Computed values

According to r2SCAN meta-GGA, CaLaAl3O7 in Cmm2 has a nearest-neighbour Al–O distance of 1.73 Å, a nearest-neighbour Ca–O distance of 2.42 Å and a nearest-neighbour La–O distance of 2.43 Å.

As measured, unstrained ZrSiO4 (body-centred tetragonal, I41/amd) has a band gap of 6.5 eV (approximate). According to TPSSh, zircon (ZrSiO4) (+2% isotropic strain within the (110) plane) has a calculated Eg of 5.70 eV.